formula & symmetry & functional & magnetic moment per formula unit [μB] \\
\hline
CdIn2NpCl8 & P2/m & r2SCAN+rVV10 & 0.00 \\
perovskite NiLiH$_3$ & - & r²SCAN & 0.00 \\